Calculated properties

formula	space group	method	result
hexagonal K₃Cl₂I	P6̄m2, no. 187	MACE-MPA-0 (machine-learned potential)	volume of the unit cell (Z = 1) 220.3 Å³
RbAgSnTe3	P21/m	r2SCAN+rVV10	volume of the unit cell 407.3 Å³; number of atoms in the cell 12
tetragonal intermetallic VAl₂W₃	P4/mmm, no. 123	r2SCAN+SOC	volume of the unit cell (Z = 1) 89.48 Å³
tetragonal intermetallic La₂NiPd	P4/mmm, no. 123	DFT (r2SCAN)	volume of the unit cell (4 atoms) 93.37 Å³
cubic intermetallic W₃Ni	Pm3̄m, no. 221	PET-OMat-S (machine-learned potential)	volume of the unit cell 59.51 Å³; number of atoms in the cell 4
tetragonal Cd₅Ge₃H	I4/mcm, no. 140	PET-OMAD-S (machine-learned potential)	volume of the unit cell (36 atoms) 690.0 Å³
trigonal sodium aluminum sulfide (NaAlS₂)	P3̄m1, no. 164	rSCAN	volume of the unit cell (Z = 1) 71.67 Å³; volume per atom 17.92 Å³
triclinic In₃AsSe₆	P1̄, no. 2	HSE06+D3	volume of the unit cell 489.6 Å³; number of atoms in the cell 20
orthorhombic ZrScLaMgO	Pmmm, no. 47	DFT (r2SCAN)	volume of the unit cell (Z = 1) 103.8 Å³
B1 MgO	-	CHGNet 0.3.0 (machine-learned potential)	volume of the unit cell (Z = 4) 77.14 Å³
KLa2NbO6	C2/m	MACE-MPA-0 (machine-learned potential)	volume of the unit cell 649.4 Å³; number of atoms in the cell 40
Al6PAs3Sb2	Cm	DFT (PBE)	volume of the unit cell 602.3 Å³; number of formula units Z 2